Calculated properties

r2SCAN+rVV10 predicts that CsMn2AsS in I4mm has a conventional cell volume (Z = 2) of 248.0 Å³. TM predicts that La2RhCuB2N2 in P-4m2 has a unit cell volume (Z = 1) of 108.5 Å³. r2SCAN predicts that Cu3MnSe2S2 in C2 has a unit cell volume (16 atoms) of 309.8 Å³. AM05 predicts that RbFeO6Cl in P312 has a cell volume of 124.2 Å³ and a number of formula units Z of 1. WC gives Li2ZnSiSeSTe2 in P1 a unit cell volume (Z = 1) of 191.4 Å³. r2SCAN gives AgGaSTe in I2_12_12_1 a unit cell volume of 411.0 Å³, a number of formula units Z of 4 and a volume per atom of 25.69 Å³. r2SCAN gives ordered Fe3Ga0.5Al0.5 in Cmmm a unit cell volume of 772.5 Å³ and a number of atoms in the cell of 64. r2SCAN+D4 predicts that Ca2LaSbO6 in P2_1/c has a unit cell volume (20 atoms) of 278.0 Å³.